Computed values

[PBEsol+DMFT] MnFe4 (space group C2/m, monoclinic), +2.4% isotropic strain within the (001) plane: largest lasting moment of a d shell in the paramagnet = 2.058 μB, largest instantaneous moment of a d shell = 2.756 μB
[HSE06 hybrid DFT] Sr5Si2As6 (space group Pbam): calculated band gap = 0.22 eV
[r2SCAN+rVV10] C4H10CdCl4F6N2 (space group C2/c, monoclinic): electron mass within layers = 0.58 m_e, electron density of states mass = 1.3 m_e, effective density of conduction states at 300 K = 3.8e+19 per cm³, distance to the next conduction band = 1.93 eV, hole mass = 3.2 m_e, hole mass within layers = 2.1 m_e
[r2SCAN meta-GGA] LaCu4Ag (space group F-43m): interband ε2 (3 eV) = 13, interband ε2 (5 eV) = 7.7
[r2SCAN meta-GGA] CuSn2GaO4 (space group C2/m, monoclinic), uniaxially strained by +1% along [001]: lowest optical phonon at the zone centre (negative if imaginary) = 81.30 cm⁻¹
[PET-OMat-S (machine-learned potential)] V3W2 (space group C2/m): lowest optical phonon at the zone centre (negative if imaginary) = 111.0 cm⁻¹
[r2SCAN and HSE06] potassium hexafluorotechnetate(IV) (space group P-3m1, trigonal): strongest infrared line = 559 cm-1, strongest infrared line's intensity = 1022 km/mol, total infrared intensity = 1956 km/mol, highest polar longitudinal frequency = 638 cm-1
[r2SCAN meta-GGA] YSc3Pt4 (space group P4/mmm, tetragonal): shear modulus = 37.5 GPa, Young's modulus = 103 GPa, Poisson ratio = 0.38, density = 11.2 g/cm³, hydrostatic bulk modulus = 142 GPa, universal anisotropy index = 0.06
[r2SCAN meta-GGA] Ti3Nb2Mo (space group P21/m), (010) surface: surface energy = 2.17 J/m2
[r2SCAN + spin-orbit coupling] Ag2GaBS4 (space group I-4, tetragonal), hole-type charge carriers: Seebeck coefficient at 300 K (doping 1e+18 per cm³) = 612 μV/K, Seebeck coefficient at 300 K (doping 1e+19 per cm³) = 415 μV/K, Seebeck coefficient at 300 K (doping 1e+20 per cm³) = 230 μV/K, Seebeck coefficient at 300 K (doping 1e+21 per cm³) = 103 μV/K
[r2SCAN meta-GGA] TiSn2O4 (space group P42/mbc, tetragonal): lattice thermal conductivity in its best direction at 300 K by the Boltzmann equation in r2SCAN = 5.64 W/(m K)
[r2SCAN meta-GGA] LiPuAsO (space group P4/nmm, tetragonal): sizes of spin moments (with spin-orbit coupling, Pu) = 3.69 μB, sizes of spin moments (with spin-orbit coupling, As) = 0.15 μB, net spin moment (with spin-orbit coupling) = 3.92 μB per formula unit
[r2SCAN meta-GGA] Sc4Zn3Si (space group R-3m): bulk modulus = 86 GPa
[HSE06 hybrid DFT] C14H9ClN2O2 (space group P21, monoclinic): calculated least direct gap = 3.88 eV, calculated band gap with spin-orbit coupling = 3.82 eV
[HSE06 hybrid DFT] amorphous Si3N4, holes trapped by the film itself, mean over sites (remark: this method missed its lab check in oxides; a learned potential made the glass): vertical level above valence band (charge +1 to 0) = 1.33 eV, vertical level below conduction band (charge +1 to 0) = 2.88 eV
[r2SCAN meta-GGA] Sc2Ni3Ge5 (space group Cmc21, orthorhombic): mean Bader charge (Sc) = 1.55 e, mean Bader charge (Ni) = -0.55 e, mean Bader charge (Ge) = -0.29 e
[r2SCAN meta-GGA] Sc4Ir2Zn (space group R-3m, rhombohedral): volume = 19.1 Å³/atom
[r2SCAN+U] Li2AgCrF8 (space group Cmmm): electrons per atom (filled shells, Ag 4d) = 9.3, band centre from the valence band top (filled shells, Ag 4d) = -2.18 eV, electrons per atom (filled shells, Cr 3d) = 3.7, band centre from the valence band top (filled shells, Cr 3d) = -3.91 eV, electrons per atom (filled shells, F 2p) = 5.6, band centre from the valence band top (filled shells, F 2p) = -3.48 eV
[the RPA on formation and cohesion (on r2SCAN's orbitals)] FePTe (space group P21/c, monoclinic): formation energy by the RPA = -0.35 eV per atom, cohesive energy by the RPA = 3.61 eV per atom
[r2SCAN+rVV10 with HSE06 band edges] stibnite antimony trisulfide, phosphorus-for-sulfur substitution, 4c position, (x, y, z) = (0.38, 0.25, 0.56), growth chemical potentials minimizing the defect's E_form: formation energy with Fermi level in mid gap = 0.71 eV
[PET-MAD-S 1.6 (machine-learned potential)] Ta5Cu (space group Cmmm): bulk modulus = 161 GPa
[r2SCAN+U shifted to the HSE06 gap] beta-lithium vanadyl arsenate: refractive index at long wavelengths = 1.89, electronic permittivity = 3.56, refractive index at 589 nm = 1.93, birefringence at long wavelengths = 0.176, birefringence at 589 nm = 0.193, Abbe number = 33
[r2SCAN+rVV10] C2H9AsN4O4S (space group P-1, triclinic): quadrupole coupling size (S) = 35.8 MHz, highest NQR line (S) = 18.9 MHz
[r2SCAN meta-GGA] type-I clathrate Si (space group Pm-3n), at 300 K: frequency below which heat is carried in 100 nm grains (50%) = 115 cm-1, frequency below which heat is carried in 100 nm grains (90%) = 243 cm-1